Calculated properties

We ran r²SCAN on GaNiSm3S7 (P6_3, no. 173) (at 600 K) and found that its intragranular κ_lat along the a axis (grain size 100 nm) is 0.68 W m⁻¹ K⁻¹, its intragrain lattice thermal conductivity along b for a grain size of 100 nm is 0.68 W m⁻¹ K⁻¹ and its lattice thermal conductivity along the c axis within a single 100 nm grain is 1.0 W m⁻¹ K⁻¹.

When CoCrO3 (R-3) is calculated with r2SCAN+U, the formation energy per atom is -1.8 eV/atom.

When ScY3Ca3S8 (R-3m, no. 166) is calculated with r²SCAN, the formation energy per atom is -2.4 eV/atom.

When NbFeTe2 (Pmna, no. 53) is calculated with r2SCAN+rVV10, the d ln M/d ln V is 0.72 and the bulk modulus is 33.5 GPa.